Ca4Hg3Zn4F18 in P-1 by r²SCAN → net magnetic moment 0.00 μB/formula unit